Calculated properties

Within r²SCAN, Li5Rb2B7O14 (Ama2) is found to have a r2SCAN high-frequency relative permittivity of 2.44. Within r²SCAN, TaSr2N3 (C2/c) is found to have a r2SCAN high-frequency relative permittivity of 5.33. Sr2HgAs2 (Cmc21) was studied in r²SCAN, where its r2SCAN high-frequency relative permittivity equals 10.86. chalcopyrite LiInTe2 (I-42d) was studied in r²SCAN, where its r2SCAN high-frequency relative permittivity equals 6.38. Within r²SCAN, RbLiCu2Cl4 (I222) is found to have a r2SCAN high-frequency relative permittivity of 3.03. AgTlSe (Pnma) was studied in r²SCAN, where its r2SCAN high-frequency relative permittivity equals 13.58. CaLiN (Pnma) was studied in r²SCAN, where its r2SCAN high-frequency relative permittivity equals 5.28. CaCs2O2 (Ibam) was studied in r²SCAN, where its r2SCAN high-frequency relative permittivity equals 3.41. PaBiBa2O6 (R-3) was studied in r²SCAN, where its r2SCAN high-frequency relative permittivity equals 4.90. MgK4Te3O12 (R-3m) was studied in r²SCAN, where its r2SCAN high-frequency relative permittivity equals 3.24. Within r²SCAN, rubidium triborate (P41) is found to have a r2SCAN high-frequency relative permittivity of 2.17. Within r²SCAN, Cs2P4O11 (C2) is found to have a r2SCAN high-frequency relative permittivity of 2.24.